formula & space group & method & remark & Seebeck coefficient at zero doping and 300 K with 1/τ(E) ∝ DOS(E) [μV K⁻¹] & Seebeck coefficient at zero doping and 600 K with 1/τ(E) ∝ DOS(E) [μV K⁻¹] & Seebeck coefficient at zero doping and 900 K with 1/τ(E) ∝ DOS(E) [μV K⁻¹] \\
\hline
InS & I4/mmm & r2SCAN + spin-orbit coupling & The undoped crystal's own electrons and holes change the coefficient by 10 μV/K or more up to 10¹⁹ per cm³ at 600 K and up to 10²⁰ at 900 K, and the second set's often at heavier doping and lower temperature too. Those values, of which some even have their sign reversed, hang on the gap, and on giving electrons and holes the same relaxation time. r2SCAN usually makes a gap too narrow. HSE06 gives these bands a gap of 0.63 eV & 90 & 1 & -41 \\